Calculated properties

We ran r2SCAN on Mo3Rh6Pt [P21/m] and found that its electrons per atom (filled shells, Mo 4d) is 5.1, its band centre from the Fermi level (filled shells, Mo 4d) is -2.94 eV, its electrons per atom (filled shells, Rh 4d) is 8.2, its band centre from the Fermi level (filled shells, Rh 4d) is -3.26 eV, its electrons per atom (filled shells, Pt 5d) is 8.8 and its band centre from the Fermi level (filled shells, Pt 5d) is -4.04 eV.
When anti-CdCl2-type Cs2O (ε_biax = +3% in the (0001) plane) is calculated with PBEsol (remark: doubtful), the lattice constant c is 20.14 Å and the strain normal to the (0001) plane is -2.475 %. As measured, unstrained Cs2O (anti-CdCl2 type, R-3m) has a = 4.25, c = 18.967 Å.
We ran HSE06 on ZnCo6Ge [P4/mmm] (moments aligned ferromagnetically) (remark: doubtful) and found that its energy of formation is -0.1 eV per atom.
When Ti2NbAl3 [Cmmm] is calculated with r2SCAN, the permittivity at 633 nm (ε1) is 0.28 and the permittivity at 633 nm (ε2) is 17.
When Au5Pd6Sb [Immm] is calculated with r2SCAN, the volume is 16 Å³ per atom.
When AlPt3Mn [C2/c] is calculated with r2SCAN, the quadrupole coupling size (Al) is 3.13 MHz and the highest NQR line (Al) is 0.852 MHz.
When Co9GdSi4 [I4/mcm] is calculated with r2SCAN, the mean Bader basin volume (Gd) is 16.0 Å³, the mean Bader basin volume (Co) is 11.6 Å³ and the mean Bader basin volume (Si) is 12.2 Å³.
We ran r2SCAN on MgCa4B3N6 [Im-3m] and found that its wavelength (dip in reflectance) is 740 nm and its reflectance (dip in reflectance) is 3 %.
We ran r²SCAN+rVV10 on PbICl [Pnma] and found that its band centre from the valence band top (filled shells, Cl 3p) is -2.33 eV.
When Ba2Au6GaBi [C2/m] is calculated with r2SCAN, the volume is 26 Å³ per atom.
We ran PET-OMAD-S (machine-learned potential) on TiZrHf2Si2 [Fmm2] and found that its lowest optical phonon at the zone centre (negative if imaginary) is 106.7 cm⁻¹.
We ran r2SCAN on EuB3O6 [C2/c] (remark: has imaginary modes) and found that its most imaginary phonon frequency is -37 cm-1.
We ran PET-OMat-S (machine-learned potential) on Sn3InAu3 [R-3] and found that its shear modulus (Hill average) is 4.59 GPa, its Young's modulus (Hill average) is 13.36 GPa, its elastic constant C11 is 62.72 GPa, its elastic constant C12 is 54.30 GPa, its elastic constant C13 is 37.57 GPa and its elastic constant C33 is 62.05 GPa.
When InIrMg2 [P63/mmc] is calculated with r2SCAN (remark: metallic, and in good metals electrons carry most of the heat), the bulk over shear modulus is 3.23, the longitudinal sound speed is 4.20 km/s, the transverse sound speed is 1.97 km/s, the mean sound speed is 2.21 km/s, the Debye temperature is 246 K and the minimum lattice thermal conductivity is 0.63 W/(m K).
We ran r2SCAN on AuPdFe [Cmcm] and found that its colour CIELAB (L*) is 79, its colour CIELAB (a*) is 0.00, its colour CIELAB (b*) is 0.00 and its colour CIELAB (C*) is 1.
When F(S) in stibnite Sb2S3 (crystallographic site 4c, frac. coords. [0.38, 0.25, 0.56]) is calculated with HSE06 (remark: further charges may be stable), the transition level above valence band (+1/-1) is 1.49 eV and the transition level below conduction band (+1/-1) is 0.35 eV.
We ran mBEEF on PdCoMnV [Pmmm] (remark: doubtful) and found that its net moment is 0.7 μB per atom.
We ran r²SCAN+rVV10 on TlK2GeBr5 [Cmc21] and found that its energy above hull is 51 meV/atom, its cohesive energy is 2.99 eV/atom, its density is 4.30 g/cm³ and its formation energy with spin-orbit coupling is -1.233 eV/atom.
When C21H15BiO6 [R3] is calculated with r²SCAN+rVV10, the bulk over shear modulus is 2.22, the longitudinal sound speed is 3.34 km/s, the transverse sound speed is 1.77 km/s, the mean sound speed is 1.98 km/s, the Debye temperature is 275 K and the minimum lattice thermal conductivity is 0.84 W/(m K).
We ran HSE06 on Ga2Al3PAs4 [Imm2] (P = 1 GPa) and found that its lowest optical phonon at the zone centre (negative if imaginary) is 70.62 cm⁻¹.
When Ga8Sr3 [Immm] is calculated with r2SCAN, the bulk modulus is 51 GPa.
We ran r2SCAN on a (110)-oriented Ru3Nb2Ti surface [P4/mmm] (10.7 Å thick film) and found that its surface energy is 2.4 J/m².
We ran r²SCAN+rVV10 on YbRbBr3 [Pnma] and found that its electron mass (along a) is 0.31 m_e, its electron mass (along b) is 0.33 m_e and its electron mass (along c) is 0.33 m_e.
We ran r2SCAN on CoZnGa4 [Ibam] and found that its states at the Fermi level per eV per atom of its element (Co 3d) is 0.43, its states at the Fermi level per eV per atom of its element (Zn 3d) is 0.007, its states at the Fermi level per eV per atom of its element (Ga 4s) is 0.036 and its states at the Fermi level per eV per atom of its element (Ga 4p) is 0.15.
We ran r2SCAN on KH3S2O8 [P21/c] and found that its electrons per atom (filled shells, K 3p) is 6.0, its band centre from the valence band top (filled shells, K 3p) is -10.36 eV, its electrons per atom (filled shells, H 1s) is 0.4, its band centre from the valence band top (filled shells, H 1s) is -8.38 eV, its electrons per atom (filled shells, S 3p) is 1.3 and its band centre from the valence band top (filled shells, S 3p) is -6.27 eV.
When As(S) in NbS4 [C2/c] (8f (0.25, 0.44, 0.56), growth conditions giving the lowest defect formation energy) is calculated with r²SCAN+rVV10 with HSE06 band edges, the formation energy with Fermi level in mid gap is 1.30 eV.
We ran r²SCAN+rVV10 on C7H16ClNO4 [P21] and found that its energy above hull is 153 meV/atom, its cohesive energy is 4.23 eV/atom and its density is 1.52 g/cm³.
We ran r²SCAN+rVV10 on BiRhCl6 [C2] and found that its electron mass (at 8° from [101]) is 0.97 m_e, its electron mass (along b) is 2.8 m_e and its electron mass (at 5° from [10−1]) is 6.0 m_e.
When Bi2Sn2Te3Se3 [Pm] (1/1 superlattice) is calculated with HSE06, the calculated band gap is 0.0 eV.
When AlMg2AgSe4 [I-42m] is calculated with r²SCAN+rVV10, the mean Bader basin volume (Ag) is 24.0 Å³, the mean Bader basin volume (Mg) is 6.8 Å³, the mean Bader basin volume (Al) is 6.2 Å³ and the mean Bader basin volume (Se) is 39.4 Å³.
We ran AM05 on NiLaMg2Ba [P4/mmm] and found that its energy of formation is -0.1 eV per atom.
We ran r2SCAN on MgTa2O6 [Pbcn] and found that its field gradient Vzz (Mg) is -0.47 ×10²¹ V/m², its field gradient's asymmetry (Mg) is 0.67, its quadrupole coupling size (Mg) is 2.25 MHz, its highest NQR line (Mg) is 0.629 MHz, its field gradient Vzz (Ta) is 15.6 ×10²¹ V/m² and its field gradient's asymmetry (Ta) is 0.50.